DFT results

formula, space group, functional, spin polarisation near the Fermi level [%], largest spin moment on one atom [μB]
Hf3FeIr2, P4/mmm, r²SCAN+rVV10, 29.66, 1.686